Calculated properties

With r2SCAN, we obtain for CdMgSTe in I-4m2 (at a pressure of 4 GPa) (remark: doubtful: the average over energy may be far from the value at the Fermi level itself, and can even change the other way) an electronic DOS in a window of about ±0.2 eV centered on the Fermi energy of 0.051 states/eV per atom.